Crystal	Symmetry	System	Functional	Remark	Result
silver bismuth manganese sulfide (Ag2BiMnS4)	#31	-	r²SCAN	-	nearest neighbours (Mn–S) 2.29 Å; nearest neighbours (Ag–S) 2.53 Å; nearest neighbours (Bi–S) 2.60 Å
Hf7Se12S2	#147	-	r2SCAN+rVV10	-	calculated least direct gap 1.10 eV
barium zirconium nitride (BaZrN2)	#129	vacancy on the N sublattice (V_N), Wyck. 2c, x/a = 0.25, y/b = 0.25, z/c = 0.68	DD-RSH-CAM	further charges may be stable	transition level above valence band (+2/+1) 1.24 eV; transition level below conduction band (+2/+1) 1.13 eV; transition level above valence band (+1/0) 2.37 eV; transition level below conduction band (+1/0) 0.00 eV
La4N2S3	#15	for T = 600 K	r²SCAN	-	frequency below which heat is carried in 100 nm grains (50%) 45 cm-1; frequency below which heat is carried in 100 nm grains (90%) 392 cm-1
IrCuZn2 intermetallic	#123	(100)-oriented surface, outermost layer a half-occupied layer of CuZn, subsurface IrZn	r²SCAN	-	work function 4.2 eV
Nb2WMo6 intermetallic	#12	-	r²SCAN	-	formation energy -0.1 eV/atom
SrSiO3	#19	(010)-oriented surface, outermost layer O, subsurface O, from the bulk band edges	r²SCAN	-	surface ionization energy 8.0 eV
B2 NiGa	Pm-3m	(111) surface, ending in half a plane of Ga over Ni	r²SCAN	-	outer atoms move out from slab middle (Ga) -0.12 Å
HfZrPd2Ag2In2	P-4m2	-	r²SCAN	-	quadrupole coupling size (Zr) 0.433 MHz; highest NQR line (Zr) 0.130 MHz; field gradient Vzz (Pd) 0.96 ×10²¹ V/m²; field gradient's asymmetry (Pd) 0.90; quadrupole coupling size (Pd) 15.3 MHz; highest NQR line (Pd) 4.12 MHz
SnGe2SiS8	P-4	-	HISS	-	electron effective mass 1.06 m_e
Sc2ZrIn intermetallic	#139	(100)-oriented surface, t_film = 10.9 Å	r²SCAN	-	work function 3.5 eV
laitakarite (Bi4Se3)	-	-	HSE06 + spin-orbit coupling	-	undoped Seebeck coefficient (300 K) -41 μV/K; undoped Seebeck coefficient (600 K) -70 μV/K; undoped Seebeck coefficient (900 K) -73 μV/K